Simulation summary

At the r²SCAN level, the 99Ru Mössbauer spectrum of Bi2NiRuZr2 (space group #122) shows a Ru IS vs. Ru metal of -0.37 mm/s, a nuclear quadrupole coupling constant of ruthenium of 0.04 mm/s, a zz component of the Ru electric-field-gradient tensor in its principal axis system of 0.57 ×10²¹ V/m² and a ruthenium electric field gradient (EFG) asymmetry parameter of 0.00.
At the r²SCAN level, the 99Ru Mössbauer spectrum of MgRu2As2 (space group I4/mmm) shows a Ru IS vs. Ru metal of -0.59 mm/s, a nuclear quadrupole coupling constant of ruthenium of -0.06 mm/s, a zz component of the Ru electric-field-gradient tensor in its principal axis system of -0.76 ×10²¹ V/m² and a ruthenium electric field gradient (EFG) asymmetry parameter of 0.00.
At the r²SCAN level, the 99Ru Mössbauer spectrum of Sc2RuCu2 (space group I4/mmm) shows a Ru IS vs. Ru metal of -0.05 mm/s, a nuclear quadrupole coupling constant of ruthenium of 0.28 mm/s, a zz component of the Ru electric-field-gradient tensor in its principal axis system of 3.58 ×10²¹ V/m² and a ruthenium electric field gradient (EFG) asymmetry parameter of 0.00.
According to r²SCAN, the 99Ru Mössbauer spectrum of Co4Hf5Ru (space group #123) has a Ru IS vs. Ru metal of -0.02 mm/s and a nuclear quadrupole coupling constant of ruthenium of 0.07 mm/s.